crystal, space group, system, theory, surface electron affinity (EA) [eV]
(001)-oriented K2MoOCl5 surface, Pnma, "terminated by Cl over OCl and Cl, from the bulk band edges", r2SCAN+rVV10, 4.72
La2LuScO6 (lanthanum lutetium scandium oxide), P3m1, "(11-20) facet, 3.7 Å film", GGA-PBEsol, 1.25
BiRuO4 (bismuth ruthenium oxide), C2/c, "(11-1) facet, terminated by O over half a plane of Bi and O, from the bulk band edges", r²SCAN, 4.70
Na2TiCl4 (sodium titanium chloride), Pbam, "(011) facet, terminated by NaCl over Cl, from the bulk band edges", r2SCAN+U, 2.11
Ba3SiO, Pnma, "(010) surface, ending in half a plane of Ba over BaSi, from the bulk band edges", HSE, 1.56
(100)-oriented YOF surface, Pnma, "terminated by O over Y, from the bulk band edges", HSE, -0.61
SrNiRuO6 (strontium nickel ruthenium oxide), C2, "(021) facet, terminated by O over Ni, from the bulk band edges", r2SCAN+U, 5.13
(01-15)-oriented Ba2La2CoTe2O12 surface, R-3, "terminated by O (out of TeO3) over LaO2, Ba, O, TeO2 (out of TeO3), Co, TeO3, O, Ba, LaO2, LaO2, Ba, O, TeO3 and Co, from the bulk band edges", r2SCAN+U, 2.35
MnTaO4 (manganese tantalum oxide), P2/c, "(010) facet, terminated by 2 O over Mn, from the bulk band edges", HSE, 4.80
Li2Ba2ZrS5 (lithium barium zirconium sulfide), C2/m, "(010) facet, 6.0 Å film", HSE, 3.62
KTlO2 (potassium thallium oxide), R-3m, "(11-20) facet, 3.4 Å film", LAK, 2.72
(100)-oriented orthorhombic LaFeO3 surface, -, "terminated by 2 O over La, from the bulk band edges", r2SCAN+U, 3.19